Crystal & Space group & Theory & Result \\
\hline
YAlO2S & P4mm & r²SCAN & rms displacement along one axis at 298 K (Y) 0.063 Å; rms displacement along one axis at 298 K (Al) 0.064 Å; rms displacement along one axis at 298 K (O) 0.070 Å; rms displacement along one axis at 298 K (S) 0.074 Å \\
Be3ZnSe4 & P-43m & r²SCAN & rms displacement along one axis at 298 K (Zn) 0.093 Å; rms displacement along one axis at 298 K (Be) 0.095 Å; rms displacement along one axis at 298 K (Se) 0.079 Å \\
Sc3N2 & P-3m1 & r²SCAN & rms displacement along one axis at 298 K (Sc) 0.062 Å; rms displacement along one axis at 298 K (N) 0.068 Å \\
TmSeO3Cl & Pnma & r²SCAN & rms displacement along one axis at 298 K (Tm) 0.085 Å; rms displacement along one axis at 298 K (Se) 0.094 Å; rms displacement along one axis at 298 K (Cl) 0.139 Å; rms displacement along one axis at 298 K (O) 0.120 Å \\
Hf3Lu4O12 & P-1 & r²SCAN & rms displacement along one axis at 298 K (Lu) 0.062 Å; rms displacement along one axis at 298 K (Hf) 0.059 Å; rms displacement along one axis at 298 K (O) 0.075 Å \\
Sr2Bi2Se5 & P-3m1 & r²SCAN+rVV10 & rms displacement along one axis at 298 K (Sr) 0.097 Å; rms displacement along one axis at 298 K (Bi) 0.115 Å; rms displacement along one axis at 298 K (Se) 0.102 Å \\
Sr10P6O24S & P-3 & r²SCAN & rms displacement along one axis at 298 K (Sr) 0.093 Å; rms displacement along one axis at 298 K (P) 0.078 Å; rms displacement along one axis at 298 K (O) 0.116 Å; rms displacement along one axis at 298 K (S) 0.098 Å \\
black dioptase (CuSiO3) & R-3 & r²SCAN & rms displacement along one axis at 298 K (Cu) 0.082 Å; rms displacement along one axis at 298 K (Si) 0.073 Å; rms displacement along one axis at 298 K (O) 0.094 Å \\
Ca3CoIrO6 & C2/c & r²SCAN+U & rms displacement along one axis at 298 K (Ca) 0.081 Å; rms displacement along one axis at 298 K (Co) 0.097 Å; rms displacement along one axis at 298 K (Ir) 0.058 Å; rms displacement along one axis at 298 K (O) 0.094 Å \\
In2SrN2 & P6_3/mmc & r²SCAN & rms displacement along one axis at 298 K (Sr) 0.074 Å; rms displacement along one axis at 298 K (In) 0.073 Å; rms displacement along one axis at 298 K (N) 0.076 Å \\
CrCoCu2O4 & P-3m1 & r²SCAN+U & rms displacement along one axis at 298 K (Cu) 0.092 Å; rms displacement along one axis at 298 K (Co) 0.052 Å; rms displacement along one axis at 298 K (Cr) 0.057 Å; rms displacement along one axis at 298 K (O) 0.065 Å \\
K2MgC2O6 & R-3m & r²SCAN & rms displacement along one axis at 298 K (K) 0.115 Å; rms displacement along one axis at 298 K (Mg) 0.093 Å; rms displacement along one axis at 298 K (C) 0.089 Å; rms displacement along one axis at 298 K (O) 0.114 Å \\
PtNiO4 & Cmmm & r²SCAN+U & rms displacement along one axis at 298 K (Ni) 0.060 Å; rms displacement along one axis at 298 K (Pt) 0.049 Å; rms displacement along one axis at 298 K (O) 0.074 Å \\
AlMg2AgTe4 & I-42m & r²SCAN+rVV10 & rms displacement along one axis at 298 K (Ag) 0.174 Å; rms displacement along one axis at 298 K (Mg) 0.141 Å; rms displacement along one axis at 298 K (Al) 0.121 Å; rms displacement along one axis at 298 K (Te) 0.127 Å \\
CrB-type NbB & - & r²SCAN & rms displacement along one axis at 298 K (Nb) 0.044 Å; rms displacement along one axis at 298 K (B) 0.062 Å \\
CuRbBr3 & I4/mmm & r²SCAN+rVV10 & rms displacement along one axis at 298 K (Rb) 0.173 Å; rms displacement along one axis at 298 K (Cu) 0.136 Å; rms displacement along one axis at 298 K (Br) 0.161 Å \\
FeLa3SiS7 & P6_3 & r²SCAN & rms displacement along one axis at 298 K (La) 0.091 Å; rms displacement along one axis at 298 K (Fe) 0.149 Å; rms displacement along one axis at 298 K (Si) 0.085 Å; rms displacement along one axis at 298 K (S) 0.097 Å \\
InS & C2/m & r²SCAN+rVV10 & rms displacement along one axis at 298 K (In) 0.116 Å; rms displacement along one axis at 298 K (S) 0.108 Å \\
Ba2MgZrSe5 & Cmc21 & r²SCAN+rVV10 & rms displacement along one axis at 298 K (Ba) 0.111 Å; rms displacement along one axis at 298 K (Mg) 0.123 Å; rms displacement along one axis at 298 K (Zr) 0.110 Å; rms displacement along one axis at 298 K (Se) 0.103 Å \\
HfMnCu2S4 & I-42m & r²SCAN & rms displacement along one axis at 298 K (Cu) 0.151 Å; rms displacement along one axis at 298 K (Mn) 0.126 Å; rms displacement along one axis at 298 K (Hf) 0.102 Å; rms displacement along one axis at 298 K (S) 0.116 Å \\
CaSnS3 & R-3 & r²SCAN & rms displacement along one axis at 298 K (Ca) 0.108 Å; rms displacement along one axis at 298 K (Sn) 0.093 Å; rms displacement along one axis at 298 K (S) 0.104 Å \\
ordered LiTa0.5Nb0.5O2 & P-6m2 & r²SCAN & rms displacement along one axis at 298 K (Li) 0.112 Å; rms displacement along one axis at 298 K (Ta) 0.043 Å; rms displacement along one axis at 298 K (Nb) 0.045 Å; rms displacement along one axis at 298 K (O) 0.062 Å \\
WIn6MgO12 & P-1 & r²SCAN+U & rms displacement along one axis at 298 K (Mg) 0.072 Å; rms displacement along one axis at 298 K (In) 0.066 Å; rms displacement along one axis at 298 K (W) 0.059 Å; rms displacement along one axis at 298 K (O) 0.077 Å \\
CaMg2Ti2O7 & Cmc21 & r²SCAN & rms displacement along one axis at 298 K (Ca) 0.078 Å; rms displacement along one axis at 298 K (Mg) 0.080 Å; rms displacement along one axis at 298 K (Ti) 0.066 Å; rms displacement along one axis at 298 K (O) 0.075 Å \\
FeNi2Se4 & C2/m & r²SCAN & rms displacement along one axis at 298 K (Ni) 0.090 Å; rms displacement along one axis at 298 K (Fe) 0.107 Å; rms displacement along one axis at 298 K (Se) 0.092 Å \\
NiMg7Si4O16 & P-1 & r²SCAN+U & rms displacement along one axis at 298 K (Mg) 0.071 Å; rms displacement along one axis at 298 K (Ni) 0.065 Å; rms displacement along one axis at 298 K (Si) 0.059 Å; rms displacement along one axis at 298 K (O) 0.071 Å \\
YAgP2S6 & P-31c & r²SCAN+rVV10 & rms displacement along one axis at 298 K (Ag) 0.291 Å; rms displacement along one axis at 298 K (Y) 0.116 Å; rms displacement along one axis at 298 K (P) 0.109 Å; rms displacement along one axis at 298 K (S) 0.135 Å \\
AlInBaF6 & P3m1 & r²SCAN & rms displacement along one axis at 298 K (Ba) 0.117 Å; rms displacement along one axis at 298 K (In) 0.136 Å; rms displacement along one axis at 298 K (Al) 0.098 Å; rms displacement along one axis at 298 K (F) 0.135 Å \\
Sn2Sb2Se5 & P-3m1 & r²SCAN+rVV10 & rms displacement along one axis at 298 K (Sn) 0.124 Å; rms displacement along one axis at 298 K (Sb) 0.139 Å; rms displacement along one axis at 298 K (Se) 0.113 Å \\
AgLaBaTe2S & Cmcm & r²SCAN+rVV10 & rms displacement along one axis at 298 K (Ag) 0.128 Å; rms displacement along one axis at 298 K (Ba) 0.107 Å; rms displacement along one axis at 298 K (La) 0.092 Å; rms displacement along one axis at 298 K (Te) 0.100 Å; rms displacement along one axis at 298 K (S) 0.099 Å \\
luzonite Ga0.75Al0.25As & - & r²SCAN & rms displacement along one axis at 298 K (Ga) 0.092 Å; rms displacement along one axis at 298 K (Al) 0.090 Å; rms displacement along one axis at 298 K (As) 0.084 Å \\
KTlCl4 & I41/a & r²SCAN+rVV10 & rms displacement along one axis at 298 K (K) 0.182 Å; rms displacement along one axis at 298 K (Tl) 0.168 Å; rms displacement along one axis at 298 K (Cl) 0.197 Å \\